Computed values

Task: estimate the DFT-r2SCAN result for monoclinic Ca2Zn2In (space group C2/m, no. 12).
Answer: Zn–Zn nearest-neighbor distance 2.55 angstrom, minimum Zn–In interatomic distance 2.72 angstrom and minimum Ca–Zn interatomic distance 3.17 angstrom

Task: estimate the DFT-r2SCAN result for monoclinic Co2Pd5Pt4 (space group P2/m, no. 10).
Answer: Co–Co nearest-neighbor distance 2.39 angstrom, minimum Co–Pd interatomic distance 2.59 angstrom, minimum Co–Pt interatomic distance 2.59 angstrom and Pd–Pd nearest-neighbor distance 2.71 angstrom